First-principles data

- Tb3CuSiSe7 (P63), Si vacancy, in the growth that favours it most: r2SCAN with HSE06 band edges (remark: further charges may be stable) defect formation energy at mid-gap 1.97 eV